DFT results

When monoclinic RbPdPuTe3 (rubidium palladium plutonium telluride) (P2_1/m, no. 11) is calculated with r²SCAN+rVV10, the formation energy relative to the convex hull is 103 meV/atom, the cohesive energy of the solid is 3.74 eV/atom, the Fermi-level density of states is 0.40 per eV per atom, the band value of the electronic specific heat coefficient is 5.58 mJ/(mol K²), the crystal density is 6.59 g/cm^3 and the SOC-corrected formation energy is -0.991 eV/atom.
When glassy Ta2O5-Bi2O3 (molar ratio 71:29) is calculated with r²SCAN+rVV10 (remark: a learned potential made the glass), the vibrational entropy S_vib at 300 K is 2.68 k_B per atom and the zero-point vibrational energy is 66.6 meV/atom.
When monoclinic intermetallic Ir2Zn (C2/m, no. 12) is calculated with r²SCAN, the formation energy relative to the convex hull is 61 meV/atom, the cohesive energy of the solid is 5.34 eV/atom, the Fermi-level density of states is 0.76 per eV per atom, the band value of the electronic specific heat coefficient is 5.40 mJ/(mol K²), the crystal density is 17.73 g/cm^3 and the SOC-corrected formation energy is -0.100 eV/atom.
When tetragonal HfVCoSi2 (hafnium vanadium cobalt silicide) (I-4m2, no. 119) is calculated with PBEsol+DMFT, the Sommerfeld coefficient is 36.850 mJ/(mol K²).
When monoclinic C12H24CaCl2N6O7 (C2, no. 5) is calculated with r²SCAN+rVV10, the phonon entropy S_ph(50 K) is 88 J/(mol K), the phonon entropy S_ph(100 K) is 218 J/(mol K), the phonon entropy S_ph(200 K) is 442 J/(mol K), the phonon entropy S_ph(298 K) is 624 J/(mol K), the phonon entropy S_ph(600 K) is 1092 J/(mol K) and the phonon entropy S_ph(1000 K) is 1555 J/(mol K).
When tetragonal intermetallic Zr4FeAg (P4/mcc, no. 124) is calculated with r²SCAN, the formation energy relative to the convex hull is 94 meV/atom, the cohesive energy of the solid is 5.05 eV/atom, the Fermi-level density of states is 0.77 per eV per atom, the band value of the electronic specific heat coefficient is 10.86 mJ/(mol K²) and the crystal density is 7.24 g/cm^3.
We ran r²SCAN+rVV10 on ZrTiTe3 (Cmc21) and found that its formation energy relative to the convex hull is 90 meV/atom, its cohesive energy of the solid is 4.58 eV/atom, its Fermi-level density of states is 0.19 per eV per atom, its band value of the electronic specific heat coefficient is 2.20 mJ/(mol K²), its crystal density is 6.14 g/cm^3 and its SOC-corrected formation energy is -0.893 eV/atom.
When the (001) surface plane of orthorhombic NiHfAs2 (nickel hafnium arsenide) (Pnma, no. 62) (d_slab = 13.0 Å) is calculated with PBEsol+DMFT, the Sommerfeld coefficient is 8.428 mJ/(mol K²).
When the (010) surface plane of orthorhombic HfW2TiO8 (hafnium tungsten titanium oxide) (Imm2, no. 44) (d_slab = 10.2 Å) is calculated with PBEsol+DMFT, the Sommerfeld coefficient is 8.47 mJ/(mol K²).
When rhombohedral intermetallic BaAu4In2Ga (R-3m, no. 166) is calculated with r²SCAN, the formation energy relative to the convex hull is 125 meV/atom, the cohesive energy of the solid is 3.33 eV/atom, the Fermi-level density of states is 0.32 per eV per atom, the band value of the electronic specific heat coefficient is 6.08 mJ/(mol K²), the crystal density is 10.92 g/cm^3 and the SOC-corrected formation energy is -0.406 eV/atom.
We ran r²SCAN on HfPd6Cu5 (Cmmm) and found that its formation energy relative to the convex hull is 30 meV/atom, its cohesive energy of the solid is 4.55 eV/atom, its Fermi-level density of states is 0.32 per eV per atom, its band value of the electronic specific heat coefficient is 9.2 mJ/(mol K²), its crystal density is 11.28 g/cm^3 and its SOC-corrected formation energy is -0.346 eV/atom.
When trigonal Ba2RhC2 (barium rhodium carbide) (P-3m1, no. 164) is calculated with r²SCAN, the formation energy relative to the convex hull is 0.0 meV/atom, the cohesive energy of the solid is 5.23 eV/atom, the Fermi-level density of states is 0.81 per eV per atom, the band value of the electronic specific heat coefficient is 9.60 mJ/(mol K²) and the crystal density is 5.66 g/cm^3.